[DFT (PBEsol)] Zn3SSeTe (Imm2, no. 44), -1.5% uniaxial strain along [010]: volume = 22.9 Å³/atom
[r2SCAN+SOC] NaNiIO6 (P312) (remark: The holes are so heavy that they may hop rather than move in bands, which the calculation assumes): undoped Seebeck coefficient (a, 900 K) = -204 μV/K, undoped Seebeck coefficient (c, 900 K) = 52 μV/K
[r2SCAN+rVV10] monoclinic MoO2 (10-1)/BaMg2P2 (0001): shortest distance across = 2.00 Å, interface dipole = 0.76 eV
[DFT (r2SCAN)] Pd5Hg (Cmmm, no. 65), on the lattice of Pd5Zn: lowest optical phonon at the zone centre (negative if imaginary) = 112.4 cm⁻¹
[r2SCAN with HSE06 band edges] Ca2PdO4 (Pbam, no. 55), point defect V_O, site 4g at 0.21 0.05 0, in equilibrium with the phases into which the crystal would decompose (remark: further charges may be stable): formation energy with Fermi level at valence band top (charge +1) = 2.14 eV, formation energy with Fermi level at valence band top (charge 0) = 2.00 eV, formation energy with Fermi level at valence band top (charge -1) = 3.65 eV, formation energy with Fermi level at valence band top (charge -2) = 5.98 eV
[DFT (r2SCAN)] Sc3Ru3Ga2B (P-62m, no. 189): interband ε2 (3 eV) = 18, interband ε2 (5 eV) = 10
[r2SCAN+rVV10] RaAc2ZnS5 (I4/mcm, no. 140): mean Bader charge (Ra) = 1.56 e, mean Bader charge (Zn) = 0.93 e, mean Bader charge (Ac) = 2.05 e, mean Bader charge (S) = -1.32 e
[hybrid DFT (HSE06)] Mn2CoZn, (110) slab, about 8 Å thick: calculated band gap = 0.00 eV
[DFT (r2SCAN)] ordered ZnSn0.5Si0.5N2 (Pmn2_1, no. 31) (remark: signs depend on the cell's orientation): Pockels coefficient (r13) = -0.60 pm/V, Pockels coefficient (r23) = -0.57 pm/V, Pockels coefficient (r42) = -0.22 pm/V, Pockels coefficient (r51) = -0.13 pm/V, Pockels coefficient (r33) = 0.07 pm/V
[r2SCAN+rVV10] Cs5BiO4F2 (Amm2, no. 38): volume = 26.6 Å³/atom
[BLYP] NaCl-type strontium telluride: energy of formation = -1.87 eV/atom
[rVV10] C5H10N2O5 (C2/c), at 0.5 GPa: longest distance from N to its first shell of neighbours = 1.027 Å, change in volume = -2.591 %
[DFT (r2SCAN)] Rh2AuSn4 (R-3m, no. 166): reflectance (450 nm) = 55 %, reflectance (550 nm) = 51 %, reflectance (633 nm) = 52 %, reflectance (650 nm) = 53 %
[DFT (r2SCAN)] Sc4MgRh2 (R-3m, no. 166): mean Bader basin volume (Sc) = 13.1 Å³, mean Bader basin volume (Mg) = 7.0 Å³, mean Bader basin volume (Rh) = 40.2 Å³
[DFT (r2SCAN)] CaAuP (Pnma, no. 62): electron mass (along a) = 0.16 m_e, electron mass (along c) = 0.50 m_e, electron mass (along b) = 0.70 m_e
[r2SCAN+U+rVV10] RbCdCrBr6 (P312, no. 149): net moment = 0.33 μB/atom
[DFT (r2SCAN)] ordered BaSr0.5Ca3.5Cd (I4mm, no. 107): lowest optical phonon at the zone centre (negative if imaginary) = 36.53 cm⁻¹
[r2SCAN+rVV10] CsYbInSe3 (Cmcm, no. 63): volume = 32.1 Å³/atom
[r2SCAN shifted to the HSE06 gap] Ta2RhIrGe2 (Pm, no. 6): calculated onset above band gap = 0.71 eV, onset of direct absorption at 10 per μm = 2.61 eV, direct absorption at 589 nm = 0.043 per μm, efficiency of an ideal solar cell 0.5 μm thick by direct absorption = 10.9 %
[DFT (r2SCAN)] WCoRuIr (Pmmm, no. 47): interband ε2 (0.5 eV) = 67, interband ε2 (0.75 eV) = 56, interband ε2 (1 eV) = 59, interband ε2 (1.25 eV) = 64, interband ε2 (1.5 eV) = 64, interband ε2 (2 eV) = 53
[r2SCAN+U] Ni2Te3O7(SeO3) (Pnma, no. 62): calculated least direct gap = 3.20 eV, calculated band gap with spin-orbit coupling = 3.09 eV
[r2SCAN+SOC] CuHg2BSe4 (I-4, no. 82), hole carriers (remark: The undoped crystal's own electrons and holes change the coefficient by 10 μV/K or more up to 10¹⁹ per cm³ at 300 K, up to 10²⁰ at 600 K and up to 10²⁰ at 900 K, and the second set's often at heavier doping and lower temperature too. Those values, of which some even have their sign reversed, hang on the gap, and on giving electrons and holes the same relaxation time. r2SCAN usually makes a gap too narrow): highest power factor over relaxation time (with a coefficient of at least 100 microvolt per K, 300 K) = 11 ×10¹⁰ W/(m K² s)
[DFT (r2SCAN)] ScRh4Ga3 (R-3m, no. 166): shear modulus = 81.1 GPa, Young's modulus = 214 GPa, Poisson ratio = 0.32, density = 9.77 g/cm³, hydrostatic bulk modulus = 195 GPa, universal anisotropy index = 0.05
[hybrid DFT (HSE06)] Bi7Nb3O18 (P1, no. 1), point defect H_i (remark: further charges may be stable): transition level above valence band (+1/-1) = 2.89 eV, transition level below conduction band (+1/-1) = 0.37 eV
[DFT (r2SCAN)] Ba3Sc4O9 (R-3m, no. 166): nearest neighbours (Sc–O) = 2.06 Å, nearest neighbours (Ba–O) = 2.68 Å
[DFT (r2SCAN)] CaCuAs (P63/mmc): bulk over shear modulus = 1.43, longitudinal sound speed = 5.24 km/s, transverse sound speed = 3.15 km/s, mean sound speed = 3.49 km/s, Debye temperature = 384 K, minimum lattice thermal conductivity = 0.88 W/(m K)
[DFT (PBEsol)] ZrNiCuAl (P-6m2, no. 187): density of states within about 0.2 eV of the Fermi level = 0.615 states/eV per atom, shear modulus (Hill average) = 70.08 GPa, Young's modulus (Hill average) = 182.1 GPa, energy relative to the F-43m structure = 4.48 meV/atom, Poisson's ratio (Hill average) = 0.299, longitudinal speed of sound in a polycrystal = 5.988 km/s
[hybrid DFT (HSE06)] Yb2O2Te (P-3m1, no. 164): sizes of the largest moments within atomic spheres (Yb) = 0.85 μB
[DFT (PBEsol)] wurtzite BP (P63mc): energy of formation = -0.43 eV/atom; vs expt.: BP (cubic, F-43m): formation enthalpy -27.6 kcal/mol, or -0.598 eV/atom (298 K)
[DFT (r2SCAN)] Sr3Rh2Sb2 (Pbcm): density = 6.33 g/cm³, energy above competing phases = -21 meV/atom, cohesive energy = 3.97 eV/atom, states at Fermi level = 0.28 per eV per atom
[PET-MAD-S 1.6+D3(BJ) (machine-learned potential)] MoBr6 (P-31m): lowest optical phonon at the zone centre (negative if imaginary) = 46.20 cm⁻¹
[PBEsol+D3(BJ)] CaLa2Zn (P4/mmm, no. 123), -1.6% biaxial strain in the (100) plane: density of states within about 0.2 eV of the Fermi level = 0.874 states/eV per atom, energy relative to the unstrained cell = 2.066 meV/atom, mean in-plane stress, positive in tension = -0.674 GPa